Zr2CrZn in P4/mmm / r2SCAN / states at the Fermi level 0.64 per eV per atom
orthorhombic FeNi5 in #38 / r2SCAN / states at the Fermi level 1.05 per eV per atom
HfZr3As2P2 in P3m1 / r2SCAN / states at the Fermi level 0.26 per eV per atom
tetragonal Ba2Mg4Sn3Ge in #115 / r2SCAN / states at the Fermi level 0.27 per eV per atom
orthorhombic LiCuNpO4 in #74 / r²SCAN+U / states at the Fermi level 0.040 per eV per atom
orthorhombic TlFeUSe3 in #63 / r²SCAN+rVV10 / states at the Fermi level 0.47 per eV per atom
Gd5Si3C in P63/mcm / r2SCAN / states at the Fermi level 0.61 per eV per atom
Ca6Ag5Ga in Cmmm / r2SCAN / states at the Fermi level 0.65 per eV per atom
Ti5GaTe2 in I4/mcm / r2SCAN / states at the Fermi level 0.85 per eV per atom
hexagonal ScAuSn in #186 / r2SCAN / states at the Fermi level 0.15 per eV per atom
orthorhombic Zr3Ta in #63 / r2SCAN / states at the Fermi level 0.83 per eV per atom
cubic Sm3Ga in #221 / r2SCAN / states at the Fermi level 1.14 per eV per atom
orthorhombic La3Si4 in #63 / r2SCAN / states at the Fermi level 0.43 per eV per atom
monoclinic NiInTaSe3 in #11 / r2SCAN / states at the Fermi level 0.11 per eV per atom
rhombohedral Ti4Co3 in #148 / r2SCAN / states at the Fermi level 0.72 per eV per atom
monoclinic La2Ni3Si2 in #14 / r2SCAN / states at the Fermi level 0.55 per eV per atom